PtTi<sub>3</sub>S<sub>8</sub> (R-3m, #166), biaxially strained by +1.5% in the (0001) plane / HSE06+D3 / relative change in the (0001) interplanar spacing: -0.798 %